{"formula": "monoclinic AsIF3", "sg": "Pc", "xc": "r²SCAN+rVV10", "states at Fermi level with spin-orbit coupling [per eV per atom]": 0.10}
{"formula": "trigonal calcium lanthanum nickel phosphide (CaLaNi2P2)", "sg": "P-3m1", "xc": "DFT-r2SCAN", "reflectance (450 nm) [%]": 30, "reflectance (550 nm) [%]": 49, "reflectance (633 nm) [%]": 44, "reflectance (650 nm) [%]": 42}
{"formula": "orthorhombic GeAsSe(001) grown on sillenite-type Bi12GeO20(100)", "xc": "r²SCAN+rVV10", "work of separation [J/m²]": 0.354, "shortest distance across [Å]": 2.76, "interface dipole [eV]": 0.250}
{"formula": "triclinic lithium copper uranium sulfide (Li3CuU2S6)", "sg": "P-1", "xc": "DFT-HSE06", "calculated band gap [eV]": 2.15}
{"formula": "tetragonal zinc beryllium telluride (ZnBe4Te5)", "sg": "I-4m2", "xc": "DFT-r2SCAN", "density [g/cm³]": 5.16, "energy above competing phases [meV/atom]": 13, "cohesive energy [eV/atom]": 3.27}
{"formula": "triclinic ZnIn2TeSe3", "sg": "P1", "case": "H_i, in the growth that favours it most", "xc": "r²SCAN+rVV10 with HSE06 band edges", "formation energy with Fermi level in mid gap [eV]": 1.40}
{"formula": "monoclinic Sr3Zn2In4 intermetallic", "sg": "C2/m", "xc": "DFT-r2SCAN", "permittivity at 633 nm (ε1)": -4.2, "permittivity at 633 nm (ε2)": 19}
{"formula": "Al2Se5", "sg": "I4/m", "case": "+2% uniaxial strain along [100], other dimensions held", "xc": "r²SCAN+D4", "mean electronic relative permittivity": 8.000, "long-wavelength refractive index (mean over directions)": 2.828}
{"formula": "TiPtPd2", "sg": "P4/mmm", "case": "on the lattice of HfPtPd2", "xc": "HSE12", "calculated band gap [eV]": 0.00}
{"formula": "cubic KRbNaBiF6", "sg": "F-43m", "case": "on the lattice of KRbNaInF6", "xc": "PBEsol+D3(BJ)-ATM", "remark": "without LO-TO splitting", "highest zone-center phonon frequency [cm-1]": 562}
{"formula": "Ra8Y4CuMo3O24", "sg": "I4/mmm", "xc": "r²SCAN+U+rVV10", "largest atomic moment [μB]": 0.70, "magnetisation [T]": 0.00, "lead of parallel spins over the best other order [meV per magnetic atom]": -8}
{"formula": "trigonal zinc gallium aluminum fluoride (ZnGaAlF6)", "sg": "P312", "xc": "DFT-r2SCAN", "field gradient Vzz (F) [×10²¹ V/m²]": -6.24, "field gradient's asymmetry (F)": 0.73}
{"formula": "monoclinic CeSeBr", "sg": "P21/c", "xc": "r²SCAN+rVV10", "electron density of states mass [m_e]": 17, "effective density of conduction states at 300 K [per cm³]": 1.8e+21, "distance to the next conduction band of its spin [eV]": 0.00, "distance to the conduction bottom of the other spin [eV]": 0.68, "hole density of states mass [m_e]": 26, "effective density of valence states at 300 K [per cm³]": 3.2e+21}
{"formula": "tetragonal Sr2MgAg3Sn4 intermetallic", "sg": "P-4m2", "xc": "DFT-r2SCAN", "electrons per atom (filled shells, Ag 4d)": 9.8, "band centre from the Fermi level (filled shells, Ag 4d) [eV]": -5.04, "electrons per atom (filled shells, Sn 5s)": 1.6, "band centre from the Fermi level (filled shells, Sn 5s) [eV]": -7.19, "electrons per atom (filled shells, Sn 5p)": 3.5, "band centre from the Fermi level (filled shells, Sn 5p) [eV]": -2.22}
{"formula": "hexagonal lutetium molybdenum antimonide (Lu6MoSb2)", "sg": "P-62m", "xc": "r²SCAN+rVV10", "electrons per atom (filled shells, Sb 5s)": 1.4, "band centre from the Fermi level (filled shells, Sb 5s) [eV]": -10.00, "electrons per atom (filled shells, Sb 5p)": 3.8, "band centre from the Fermi level (filled shells, Sb 5p) [eV]": -3.19}
{"formula": "orthorhombic Hg4Te3Se", "sg": "Pmn21", "xc": "r²SCAN + spin-orbit coupling", "remark": "The undoped crystal's own electrons and holes change the coefficient by 10 μV/K or more up to 10¹⁹ per cm³ at 300 K, up to 10²⁰ at 600 K and up to 10²⁰ at 900 K, and the second set's often at heavier doping and lower temperature too. Those values, of which some even have their sign reversed, hang on the gap, and on giving electrons and holes the same relaxation time. r2SCAN usually makes a gap too narrow. HSE06 gives these bands no gap", "undoped conductivity over relaxation time (300 K) [×10¹⁸ per Ω m s]": 0.60, "undoped conductivity over relaxation time (600 K) [×10¹⁸ per Ω m s]": 1.8, "undoped conductivity over relaxation time (900 K) [×10¹⁸ per Ω m s]": 3.2}